First-principles data

Q: What does DFT (PBE) give for TiBiO3 (Pm-3m)?
A: The cell volume V is 62.38 Å³ and the number of atoms in the cell is 5.

Task: estimate the rev-vdW-DF2 result for W2S3Se (P3m1).
Answer: cell volume (6 atoms) 109.9 Å³ and volume per atom 18.32 Å³